Computed values

With PW91, we obtain for wurtzite indium antimonide a cell volume V (4 atoms) of 145.0 Å³.